| Compound | Symmetry | Functional | Result |
|---|---|---|---|
| Ca2Ag3In5 | Cmc21, orthorhombic | r2SCAN meta-GGA | volume of the unit cell (40 atoms) 946.8 Å³ |
| potassium monoferrite (KFeO2) | P213, cubic | GGA-PBEsol | unit-cell volume (Z = 8) 520.0 Å³ |
| VNbCSn | P-6m2 | r2SCAN+SOC | conventional cell volume 117.1 Å³; number of atoms in the cell 8 |
| In3NTe3 | P-62m, hexagonal | GGA-PBE | cell volume (Z = 1) 195.7 Å³ |
| La2SbSe | R-3m, rhombohedral | r2SCAN meta-GGA | cell volume V (hexagonal axes, 12 atoms) 381.6 Å³ |
| SrZn2Ge2 | I4/mmm | r2SCAN meta-GGA | volume of the unit cell (Z = 2) 202.9 Å³ |
| La3YLu2O9 | P3m1, trigonal | HSE06 hybrid DFT | cell volume V (Z = 1) 220.3 Å³ |
| LaPd2Si2 | I4/mmm, tetragonal | r2SCAN+rVV10 | volume of the unit cell (10 atoms) 181.1 Å³ |
| Ba3W2O9 | R-3c | r2SCAN meta-GGA | volume of the unit cell (hexagonal axes, Z = 6) 1252 Å³ |
| TaNbV2N4 | Pmm2 | r2SCAN+SOC | volume of the conventional unit cell 77.89 Å³; number of formula units Z 1; volume per atom 9.736 Å³ |
| Cd5Se2Te3 | C2/m, monoclinic | GGA-PBE | cell volume 535.6 Å³; number of formula units Z 2 |
| Ge2S3H2 | R-3, rhombohedral | HSE06+D3 | unit cell volume (hexagonal axes, Z = 12) 1828 Å³ |
| Cs2KCrF6 | Fm-3m, cubic | GGA-PBE | cell volume 766.8 Å³; number of atoms in the cell 40; volume per atom 19.17 Å³ |
| LiIn | P4/mmm | GGA-PBEsol | volume of the unit cell (2 atoms) 37.31 Å³; volume per atom 18.65 Å³ |
| yttrium platinum antimonide (YPtSb) | F-43m, cubic | DFT-LDA | unit cell volume (Z = 4) 270.9 Å³; volume per atom 22.58 Å³ |
| Ta4ReSe10 | Cm | r2SCAN+rVV10 | cell volume V 650.7 Å³; number of atoms in the cell 30; volume per atom 21.69 Å³ |